DFT results

CsLiGa2H8 [R-3, rhombohedral] | r2SCAN | hole mass (in the ab plane): 2.9 m_e | hole mass (along c): 2.6 m_e
CuPO4 [I-4, tetragonal] | r2SCAN | hole mass (in the ab plane): 1.8 m_e | hole mass (along c): 5.7 m_e
KSbB2O6 [Cc, monoclinic] | r2SCAN | hole mass (at 6° from a): 3.6 m_e | hole mass (along b): 6.5 m_e | hole mass (at 6° from the normal to the ab plane): 6.8 m_e
KLiTcBr6 [P-31c, trigonal] | r²SCAN+rVV10 | hole mass (in the ab plane): 17 m_e | hole mass (along c): 22 m_e
KScO2 [P63/mmc] | r2SCAN | hole mass (in the ab plane): 1.4 m_e | hole mass (along c): 34 m_e
CsY(CO3)2 [C2/c, monoclinic] | r2SCAN | hole mass (at 15° from [101]): 1.8 m_e | hole mass (along b): 4.1 m_e | hole mass (at 2° from [10−1]): 17 m_e
AgS2IO8 [C2/m] | r²SCAN+rVV10 | hole mass (at 8° from a): 1.9 m_e | hole mass (at 8° from the normal to the ab plane): 5.6 m_e | hole mass (along b): 8.6 m_e
AgMnPO4 (silver manganese phosphate) [P-1, triclinic] | r²SCAN+U | hole mass (at 3° from [01−1]): 3.7 m_e | hole mass (at 23° from [1−1−1]): 9.3 m_e | hole mass (at 12° from a): 26 m_e